Computed values

1. ScIrAl (space group Cmcm): r2SCAN net spin moment 0.00 Bohr magnetons per atom
2. ScBi2O4Br (space group P4/mmm): r2SCAN net spin moment 0.00 Bohr magnetons per atom